orthorhombic Ni2Th7N5 (space group Cmmm, orthorhombic) / DFT-r2SCAN / density ρ 11.74 g/cm3 / ΔE vs. competing phases 35 meV atom⁻¹ / atomization energy per atom 6.66 eV/atom / electronic density of states at the Fermi level N(E_F) 0.62 per eV per atom
monoclinic Li2CuO3 (space group C2/m, monoclinic) / r2SCAN+U+rVV10 / density ρ 4.23 g/cm3 / ΔE vs. competing phases 88 meV atom⁻¹ / electronic density of states at the Fermi level N(E_F) 0.31 per eV per atom
orthorhombic La2CdO (space group Cmcm, orthorhombic) / DFT-r2SCAN / density ρ 7.08 g/cm3 / ΔE vs. competing phases 83 meV atom⁻¹ / atomization energy per atom 4.59 eV/atom
hexagonal BaAu2Cu3 (space group P6/mmm, hexagonal) / DFT-r2SCAN / density ρ 10.45 g/cm3 / average nearest-neighbor distance 2.741 Å / lattice constant a 5.656 Å / lattice parameter c 4.140 Å / average distance from the Au site to its 6 nearest neighbors 2.636 Å